Calculated properties

Crystal  Functional  Shear modulus [GPa]  Young's modulus [GPa]
K2NiF4-type ZnK2F4  r2SCAN+rVV10  24  64